DFT results

With HSE06, we obtain for monoclinic Hg1 N2 (C2/m, No. 12) (remark: doubtful: it includes the strain energy of another functional's geometry) a formation energy per atom of 0.07 eV/atom.
Calculations on Tl2TiI4Br2 (C2/m) with r2SCAN+rVV10 yield a formation energy per atom of -0.94 eV/atom.
With r²SCAN, we obtain for monoclinic Ca2 P1 Pd1 (P2$_1$/m, No. 11) a formation energy per atom of -0.98 eV/atom.
With PBEsol, we obtain for rhombohedral Cr2 K2 O8 Sr1 (R-3m, No. 166) a formation energy per atom of -2.24 eV/atom.
With HSEsol, we obtain for Cs5P5Se12 (P-4) a formation energy per atom of -0.71 eV/atom.
With AM05, we obtain for monoclinic Ga1 In1 Ti4 (C2/m, No. 12) a formation energy per atom of -0.28 eV/atom.
Calculations on orthorhombic Ca1 O8 Sb2 V1 (Cmmm, No. 65) with r2SCAN+U yield a formation energy per atom of -2.13 eV/atom.
With r²SCAN, we obtain for cubic Hf2 N4 Ta1 (Fd-3m, No. 227) a formation energy per atom of -1.58 eV/atom.
Calculations on hexagonal Ag1 Au3 In3 Pd2 (P-62m, No. 189) with r²SCAN yield a formation energy per atom of -0.24 eV/atom.
Calculations on monoclinic Cd2 Rb2 S1 Se2 (C2/m, No. 12) with PBEsol yield a formation energy per atom of -0.88 eV/atom.
With r2SCAN+rVV10, we obtain for In3NbS6 (Imm2) a formation energy per atom of -0.89 eV/atom.
Calculations on orthorhombic Al1 As1 Ca1 O4 (Ccc2, No. 37) with r²SCAN yield a formation energy per atom of -2.63 eV/atom.